orthorhombic PbTlSe₂ (space group Pmmn, no. 59) was studied in HSE06 with spin-orbit coupling, where its narrowing of HSE06's band gap by spin-orbit coupling equals 0.00 eV.